First-principles data

CPO2NF2 [I-4] by r2SCAN+rVV10 => electron effective mass 8.90 electron masses
Na2LaTcN4 [Pmn21] by r2SCAN => electron effective mass 2.30 electron masses
AuPSe4 [P-1] by optB88-vdW => electron effective mass 0.60 electron masses
francium zinc sulfide Fr2ZnS2 [Ibam] by r2SCAN+rVV10 => electron effective mass 0.24 electron masses
CaZn2O3 [P3m1] by AM05 => electron effective mass 0.23 electron masses
ScTlGeBr6 [P312] by LDA (remark: doubtful) => electron effective mass 2.23 electron masses
potassium lithium selenide KLiSe [P4/nmm] by r2SCAN => electron effective mass 0.30 electron masses
Ruddlesden-Popper Ba4Zr3S10 [I4/mmm] by r2SCAN+rVV10 => electron effective mass 0.30 electron masses